Simulation summary

Task: estimate the DFT-PBEsol result for Y5N (R-3m).
Answer: ΔEf -0.58 eV/atom

Task: estimate the DFT-r2SCAN result for Ba2Pd4Ge3Bi (P-4m2).
Answer: reflectance at 450 nm 32 %, reflectance at 550 nm 58 %, reflectance at 633 nm 66 % and reflectance at 650 nm 66 %

Task: estimate the r²SCAN+U result for the monoclinic Cu2CoB2O6 (1 0 -1) surface (No. 14) (terminated by O over 2 Cu and 2 O).
Answer: site-projected magnetic moment of the outermost Cu atoms 0.59 μ_B and site-projected magnetic moment of the outermost Co atoms 2.49 μ_B

Q: What does r²SCAN with spin–orbit coupling give for rhombohedral YMn4Se8 (No. 166)?
A: The MAE density is -0.32 MJ/m³, the E_MAE is -0.16 meV per magnetic atom and the μ₀M_spin is 0.55 T.